Calculated properties

According to r2SCAN, Rb2HgPdF6 [No. 14] has a cell volume V (20 atoms) of 343.8 Å³. According to PBEsol, orthorhombic AgCNS has a cell volume V (Z = 4) of 313.2 Å³. According to PET-OMat-S (machine-learned potential), BaMg2Pb2 [No. 129] has a cell volume V of 313.6 Å³, a number of formula units Z of 2 and a volume per atom of 31.36 Å³. At the rigid-ion Morse (force field) level, quartz (SiO2) [No. 154] shows a cell volume V of 114.1 Å³ and a number of formula units Z of 3. According to PBEsol, W2AlSi3 [No. 99] has a cell volume V of 82.56 Å³, a number of atoms in the cell of 6 and a volume per atom of 13.76 Å³. At the PBEsol level, rock salt TiC shows a cell volume V of 79.12 Å³ and a number of formula units Z of 4. According to r2SCAN+rVV10, C20H28N6O6S2 [P-1] has a cell volume V (Z = 1) of 581.6 Å³. At the PBE level, Cs2AgSbCl6 double perovskite shows a cell volume V (40 atoms) of 1273 Å³. At the r2SCAN+rVV10 level, Na3Mn2CrTe6 [No. 12] shows a cell volume V (24 atoms) of 633.1 Å³. According to r2SCAN, SrSi4O9 [P321] has a cell volume V of 472.9 Å³ and a number of formula units Z of 3. According to r2SCAN, Ba2ErRuO6 [No. 225] has a cell volume V (40 atoms) of 574.4 Å³ and a volume per atom of 14.36 Å³. At the r2SCAN+D3(BJ) level, TaSeS [No. 166] shows a cell volume V (hexagonal axes) of 379.3 Å³ and a number of formula units Z of 6. According to PBE, AlB3N2P2 [R3m] has a cell volume V (hexagonal axes) of 242.9 Å³ and a number of atoms in the cell of 24. At the r2SCAN level, Rb5AgO2(CO3) [Pmm2] shows a cell volume V (Z = 1) of 294.4 Å³. At the LDA level, Mg3Cu2O4Cl2 [I4/mmm] (remark: doubtful: it relaxed to a cell whose proportions differ from the given one's by over 8%) shows a cell volume V (22 atoms) of 261.7 Å³. According to PET-MAD-S 1.6 (machine-learned potential), Zr3HfN2 [No. 38] has a cell volume V of 191.0 Å³ and a number of formula units Z of 2.